Simulation summary

Within PET-OMat-S (machine-learned potential), WCrB2 [Amm2] is found to have a lowest ω_opt(Γ) (< 0 if imaginary) of 216.5 cm-1.
9R-RuBaO3 (-2.4% uniaxial strain parallel to [11-20]) was studied in r²SCAN, where its lowest ω_opt(Γ) (< 0 if imaginary) equals 70.10 cm-1.
Ni2ScYMg [No. 119] (at the lattice parameters of MgYScPt2) was studied in HSE06, where its lowest ω_opt(Γ) (< 0 if imaginary) equals 48.10 cm-1.
Within r²SCAN, Pt4Cu [I4/mmm] is found to have a lowest ω_opt(Γ) (< 0 if imaginary) of 57.81 cm-1.